Calculated properties

KRb2At3 [P-3m1, #164] was studied in DFT (r2SCAN), where its unit cell volume equals 313.6 Å³ and its number of formula units Z equals 1. ThK2I2Br4 [C2/m, #12] was studied in PET-OMat-S+D3(BJ) (machine-learned potential), where its cell volume V equals 763.9 Å³ and its number of formula units Z equals 2. C18H19F2FeN6O3S2 [Cc, #9] was studied in optPBE-vdW (remark: doubtful), where its volume of the unit cell (Z = 4) equals 2105 Å³ and its volume per atom equals 10.32 Å³. Within BEEF-vdW, γ′-Ni3Al [Pm-3m] is found to have a volume of the conventional unit cell (Z = 1) of 46.12 Å³. Within r2SCAN+rVV10, Cs5SiAs3 [Pnma, #62] is found to have a unit cell volume (Z = 4) of 1362 Å³ and a volume per atom of 37.83 Å³. HfTiAsP [P63mc] was studied in revTPSS, where its unit cell volume (8 atoms) equals 137.4 Å³ and its volume per atom equals 17.18 Å³. Within PET-OMat-S (machine-learned potential), ThGa [Pnma] is found to have a conventional cell volume of 414.0 Å³ and a number of atoms in the cell of 16. Al2GaSb3 [P3m1, #156] was studied in DFT (LDA), where its cell volume (12 atoms) equals 337.3 Å³ and its volume per atom equals 28.10 Å³. Within DFT (r2SCAN), Ta2Ru3Al [P4/mmm] is found to have a unit-cell volume (6 atoms) of 89.64 Å³. Within MACE-MPA-0 (machine-learned potential), AlSc2Si2 [Immm, #71] is found to have a cell volume (Z = 2) of 175.4 Å³. Within r2SCAN+rVV10, SrSe3 [Aea2, #41] is found to have a unit cell volume (Z = 4) of 453.1 Å³ and a volume per atom of 28.32 Å³. Within CHGNet 0.3.0+D3(BJ) (machine-learned potential), Ti2CaBaO6 [P4/mmm, #123] is found to have a unit cell volume of 121.9 Å³ and a number of formula units Z of 1. Within DFT (LDA), Ta2MgB6 [P6/mmm, #191] is found to have a unit cell volume (9 atoms) of 79.23 Å³. Sc2Br3 [C2/m] was studied in r2SCAN+rVV10, where its unit cell volume (Z = 4) equals 556.2 Å³. Within PET-MAD-S 1.6 (machine-learned potential), Hf3P2S3 [P-62m] is found to have a conventional cell volume of 155.2 Å³ and a number of formula units Z of 1. Within MACE-MPA-0 (machine-learned potential), AlCuCo [Pmmm, #47] is found to have a unit-cell volume of 132.9 Å³, a number of formula units Z of 3 and a volume per atom of 14.77 Å³. Within DFT (r2SCAN), silver selenate [Fddd, #70] is found to have a volume of the conventional unit cell (56 atoms) of 826.6 Å³. Within DFT (LDA), C3H5N5 [P2_1/c, #14] (remark: doubtful: it relaxed to a cell whose proportions differ from the given one's by over 8%) is found to have a conventional cell volume of 411.7 Å³ and a number of formula units Z of 4. Within optB88-vdW, La2CoSn [R3m] is found to have a cell volume (hexagonal axes, 12 atoms) of 306.1 Å³. Cr2BaAs2 [I4/mmm, #139] was studied in DFT-PBE (remark: not the ground state), where its cell volume (10 atoms) equals 220.0 Å³. Within DFT (r2SCAN), Ga3C [C2, #5] is found to have a cell volume V of 2418 Å³, a number of atoms in the cell of 144 and a volume per atom of 16.79 Å³. Within EAM (force field), AuCuCo6 [P2/m, #10] is found to have a unit-cell volume of 96.24 Å³, a number of atoms in the cell of 8 and a volume per atom of 12.03 Å³. Within r2SCAN+U, Cr2GaCoO6 [R3, #146] is found to have a unit-cell volume (hexagonal axes, Z = 3) of 283.5 Å³. Within DFT (r2SCAN), AlGaNbTi [Pmmm, #47] is found to have a unit cell volume (Z = 1) of 64.04 Å³. Pb2Y [Cmcm, #63] was studied in DFT (r2SCAN), where its cell volume V (12 atoms) equals 342.1 Å³ and its volume per atom equals 28.51 Å³. Within DFT-PBE, PdCo3 [C2/m, #12] is found to have a cell volume of 97.74 Å³, a number of formula units Z of 2 and a volume per atom of 12.22 Å³. CuAu4Ba2Ge3 [P-4m2, #115] was studied in PET-MAD-S 1.6 (machine-learned potential), where its unit cell volume (10 atoms) equals 222.0 Å³ and its volume per atom equals 22.20 Å³. Within DFT (r2SCAN), PrBS3 [Pna2_1, #33] is found to have a unit cell volume (20 atoms) of 416.4 Å³. Sn4GaPd3Ba2 [P-4m2, #115] was studied in DFT (r2SCAN), where its volume of the conventional unit cell (Z = 1) equals 248.2 Å³. Ta3NbC4 [P2/c] was studied in SevenNet-l3i5 (machine-learned potential), where its conventional cell volume equals 180.8 Å³, its number of formula units Z equals 2 and its volume per atom equals 11.30 Å³. Within DFT-PBEsol, Ag2Sb [P4/nmm, #129] is found to have a unit cell volume (Z = 2) of 121.3 Å³ and a volume per atom of 20.21 Å³. Sn3Ba [P6_3/mmc, #194] was studied in DFT (r2SCAN), where its volume of the conventional unit cell (8 atoms) equals 260.3 Å³ and its volume per atom equals 32.54 Å³.